First-principles data

Crystal  Space group  Functional  Remark  Result
Mn4FeIr3  I4/mmm  r2SCAN  another spin order may be lower  magnetic moment per formula unit 15.02 μB
double perovskite BiNdSr2O6  -  HSE06  4f moments left out  net moment m per formula unit 0.00 μB
KOsF6  R-3  HSE06  other calculations of this phase find no net moment  total spin moment per formula unit 3.00 μB
AgCa8N4  I4/m  r2SCAN  -  total spin moment per formula unit 0.81 μB
IrMoTaMn  P-43m  rVV10  another spin order may be lower  total spin moment 2.95 μB per formula unit
Al3Pd2U  P6/mmm  r2SCAN  not the ground state  magnetic moment 2.35 μB per formula unit
β-Cu2P2O7  C2/m  PBE  -  net moment per formula unit 0.00 μB
thiocyanogen (C2N2S2)  C2  r²SCAN+D4  -  total magnetic moment 0.00 μB/formula unit